Simulation summary

trigonal AlRu₂O₆ in P321 by DFT-r2SCAN -> shear modulus 134 GPa, Young's modulus 340 GPa, Poisson ratio 0.27, density 6.11 g/cm³, hydrostatic bulk modulus 244 GPa, universal anisotropy index 0.58
monoclinic TiPt₆Cu₃ in P2₁/m by DFT-r2SCAN -> states at the Fermi level 0.53 per eV per atom
P6₃mc AlN(112̄0) on a P3̄m1 La₂O₃(011̄1) substrate by r2SCAN+rVV10 with HSE06 band edges -> valence offset (film less substrate) 1.06 eV, conduction offset (film less substrate) 1.43 eV
monoclinic La₆SbAs₂P₃ in C2/m by r2SCAN+rVV10 -> resistivity times mean free path along worst axis 505 ×10⁻¹⁶ Ω m²
orthorhombic LaMg₁₄Al in Amm2 by DFT-r2SCAN -> mean Bader charge (La) -0.12 e, mean Bader charge (Mg) 0.21 e, mean Bader charge (Al) -2.84 e
triclinic La₄NiFe₃O₁₂ in P1̄ by r2SCAN+U -> site moments (Ni) 1.52 μB
B2NP in R3m, -0.75% biaxial strain in the (0001) plane by DFT-PBEsol -> lowest optical phonon at the zone centre (negative if imaginary) 191.0 cm⁻¹
MnPt5Ga in P4/mmm by DFT-r2SCAN -> net moment 0.61 μB/atom
monoclinic ordered Zn₂Ta₀.₅Nb₀.₅N₃ in Cm by DFT-r2SCAN -> mean distance from Ta to its 4 nearest neighbours 1.948 Å, mean distance from Nb to its 4 nearest neighbours 1.954 Å
triclinic Sb₅(PO₄)₆ in P1 by DFT-HSE06 -> sizes of the largest moments within atomic spheres (Sb) 0.17 μB, sizes of the largest moments within atomic spheres (O) 0.10 μB
triclinic Cd₄Zn₂Se₂Te₃S in P1, +1% biaxial strain in the (100) plane by DFT-HSE06 -> longest distance from Zn to its first shell of neighbours 2.708 Å, strain normal to the (100) plane -0.721 %
monoclinic BaMoO₃(SeO₃) in P2₁/c by DFT-r2SCAN -> elastic constant (C11) 90.7 GPa, elastic constant (C12) 45.8 GPa, elastic constant (C13) 32.7 GPa, elastic constant (C22) 113 GPa, elastic constant (C23) 43.8 GPa, elastic constant (C33) 81.7 GPa
monolayer BiOI on Nb2CS2 by r2SCAN+rVV10 -> unrelaxed work of separation 0.262 J/m², work function of the contact 5.787 eV, change of vacuum level on adding the sheet -0.144 eV
cubic Mg₂C in Fm3̄m, -1.5% biaxial strain in the (001) plane by BLYP -> lowest optical phonon at the zone centre (negative if imaginary) 356.0 cm⁻¹, mean electronic relative permittivity 8.243, long-wavelength refractive index (mean over directions) 2.871, birefringence (extraordinary less ordinary index) 0.005
orthorhombic Sc₂PtS in Cmcm by DFT-r2SCAN -> energy of formation -1.69 eV/atom
Ta4Nb2Ga3C3 in C2/c by DFT-r2SCAN -> electrons per atom (filled shells, Ta 5d) 3.9, band centre from the Fermi level (filled shells, Ta 5d) -3.63 eV, electrons per atom (filled shells, Nb 4d) 4.1, band centre from the Fermi level (filled shells, Nb 4d) -3.43 eV, electrons per atom (filled shells, Ga 4s) 1.1, band centre from the Fermi level (filled shells, Ga 4s) -6.79 eV